Computed values

We ran G0W0@r2SCAN on monoclinic GaAsO4 (P2/c) and found that its calculated G₀W₀ quasiparticle band gap is 6.49 eV.
We ran G0W0@r2SCAN on SrSbO2Cl (Cmcm) and found that its calculated G₀W₀ quasiparticle band gap is 5.16 eV.